- Na2CeSnSe4 (P2/m): r²SCAN+rVV10 calculated bandgap 0.00 eV
- Na₂CaNiF₆ (No. 14): r²SCAN+U occupation n_3d per Ni atom 8.1, nickel 3d band centre (filled states only, valence band top at zero) -1.35 eV, occupation n_2p per F atom 5.8, fluorine 2p band centre (filled states only, valence band top at zero) -2.51 eV
- rock-salt PrN (Fm-3m), electrons: HSE06 thermoelectric power at 300 K and a carrier density of 1e+18 cm⁻³ -403 uV/K, thermoelectric power at 300 K and a carrier density of 1e+19 cm⁻³ -213 uV/K, thermoelectric power at 300 K and a carrier density of 1e+20 cm⁻³ -70 uV/K
- yttrium sulfate (No. 167), hole-type charge carriers: HSE06 with spin–orbit coupling (remark: The holes are so heavy that they may hop rather than move in bands, which the calculation assumes) thermoelectric power at 900 K and a carrier density of 1e+18 cm⁻³ 860 uV/K, thermoelectric power at 900 K and a carrier density of 1e+19 cm⁻³ 661 uV/K, thermoelectric power at 900 K and a carrier density of 1e+20 cm⁻³ 463 uV/K, thermoelectric power at 900 K and a carrier density of 1e+21 cm⁻³ 266 uV/K
- C₁₈H₁₅AgN₄O₄ (No. 2): r²SCAN+rVV10 stiffness matrix element C44 3.1 GPa, stiffness matrix element C55 15.8 GPa, stiffness matrix element C66 8.3 GPa, stiffness matrix element C14 -1.0 GPa, stiffness matrix element C15 15.8 GPa, stiffness matrix element C16 -9.3 GPa
- tau-manganese aluminum (No. 123): r²SCAN (remark: without LO-TO splitting) highest optical phonon frequency at Γ 319 cm⁻¹
- CrCo₂ZnC (No. 123): r²SCAN imaginary part of the interband dielectric function at 0.5 eV 20, imaginary part of the interband dielectric function at 0.75 eV 14, imaginary part of the interband dielectric function at 1 eV 22, imaginary part of the interband dielectric function at 1.25 eV 22, imaginary part of the interband dielectric function at 1.5 eV 27, imaginary part of the interband dielectric function at 2 eV 22
- CsCuMoS₄ (No. 82): r²SCAN crystallographic density D_x 3.67 g/cm3, energy relative to the most stable decomposition products -14 meV per atom, atomisation energy per atom 4.05 eV per atom
- RbKUF₆ (No. 163): r²SCAN+U formation energy from the elements -3.56 eV per atom
- Ba₅GaRh₂O₁₁ (No. 62): r²SCAN electron effective mass for density of states calculations 8.8 m0, effective density of states in the conduction band at 300 K 6.5e+20 cm⁻³, separation between the lowest conduction band and the next one of the same spin 0.00 eV, separation between E_c↑ and E_c↓ 2.07 eV, hole effective mass 8.1 m0, m_dh* 5.0 m0
- CaCoBN (No. 129): r²SCAN EFG V_zz (Ca) 2.19 ×10²¹ V/m², EFG asymmetry (Ca) 0.00, magnitude of e²qQ/h at the Ca site 2.16 MHz, frequency of the uppermost Ca NQR line 0.462 MHz, EFG V_zz (Co) -3.55 ×10²¹ V/m², EFG asymmetry (Co) 0.00
- AuCrS₂ (No. 166), at 300 K: r²SCAN cutoff frequency for 50% of the phonon heat transport in 100 nm grains 103 cm⁻¹, cutoff frequency for 90% of the phonon heat transport in 100 nm grains 222 cm⁻¹